| Crystal | Space group | Functional | Remark | Result |
|---|---|---|---|---|
| LaTaF₈ | P4̄ | DFT (r2SCAN) | - | net moment 0.00 μB/formula unit |
| MgH₂P₂O₅ | Pm | DFT (PBE) | - | magnetic moment per formula unit 0.00 μB |
| Cu3N2I3 | Pmma | DFT (r2SCAN) | - | net magnetic moment 0.00 μB/formula unit |
| magnetoplumbite-type strontium hexaferrite | - | r2SCAN0 | - | net moment 20.00 μB/formula unit |
| VPd | P4/mmm | DFT (PBEsol) | - | magnetic moment 0.00 μB per formula unit |
| Na₃Pd₅F₁₂ | C2/m | DFT (r2SCAN) | - | magnetic moment 3.0 μB/formula unit |
| lithium metaplumbate | C2/c | DFT (r2SCAN) | - | net moment m per formula unit 0.00 Bohr magnetons |
| K₃Gd(BO₃)₂ | Pnma | DFT (r2SCAN) | the magnetic order is undecided | net moment per formula unit 0.00 μB |
| NaBi₃S₅ | P1̄ | HSEsol | - | magnetic moment 0.00 μB/formula unit |
| KGaTe₂ | I4̄2d | hybrid DFT (HSE06) | - | magnetic moment 0.00 μB/formula unit |
| In₂Te₂S | R3m | r2SCAN+rVV10 | - | magnetic moment per formula unit 0.00 μB |
| KSc₂Os | P4/nmm | DFT (r2SCAN) | - | net moment m per formula unit 0.00 Bohr magnetons |
| Fe₃Ti₂SiO₁₀ | P1 | r2SCAN+U | - | magnetic moment per formula unit 0.00 μB |
| CaTiB₄ | P6/mmm | DFT (PBE) | - | magnetic moment per formula unit 0.00 μB |
| LaPdSb | P6₃/mmc | r2SCAN+rVV10 | - | total magnetic moment 0.00 μB per formula unit |
| emplectite BiCuS₂ | - | DFT (r2SCAN) | - | net magnetic moment 0.00 μB/formula unit |